Task: estimate the HSE12s result for tetragonal FePt₂ [I4/mmm, no. 139].
Answer: magnetic moment 1.41 Bohr magnetons per atom

Task: estimate the PBEsol result for CrCl2 [Pnnm].
Answer: calculated minimum vertical gap between the valence and conduction bands 0.82 eV

Q: What does r2SCAN give for Nb4AgAu11 [Fmm2] (close pair)?
A: The electronic DOS in a window of about ±0.4 eV centered on the Fermi energy is 0.519 states/eV per atom and the defect–defect interaction energy (negative if attractive) is 0.042 eV.

Q: What does r2SCAN give for rhombohedral YRuPd₂Ga₄ [R-3m, no. 166]?
A: The B_0 is 118 GPa.

Task: estimate the MACE-MPA-0 (machine-learned potential) result for a (11-20)-oriented trigonal SrCu₂Se₂ surface [P-3m1, no. 164] (d_slab = 8.2 Å).
Answer: specific surface energy 0.40 J/m²

Q: What does r2SCAN give for a (1 0 0)-oriented tetragonal ordered BaIn₀.₅Ga₁.₅Al₂ surface [P-4m2, no. 115] (terminated by BaGa₂Al₂ over BaInGaAl₂ and, on the other side, terminated by BaInGaAl₂ over BaGa₂Al₂)?
A: The mean surface energy γ is 0.77 J/m² and the tensile surface stress averaged over both faces and all in-plane directions is 1.2 N/m.

Task: estimate the r2SCAN result for DyAu3Al7 [R-3c].
Answer: interband imaginary permittivity ε″ at 3 eV 22 and interband imaginary permittivity ε″ at 5 eV 7.0

Task: estimate the LDA result for orthorhombic MgLaCd [Cmcm, no. 63] (remark: doubtful: it includes the strain energy of another functional's geometry).
Answer: E_mix (ref. MgLa₂ and MgCd₂, both I4/mmm) -192.3 meV/atom